SnCoMnTi (F-43m, #216)
functional: DFT (LDA)
unit cell volume: 208.8 Å³
number of atoms in the cell: 16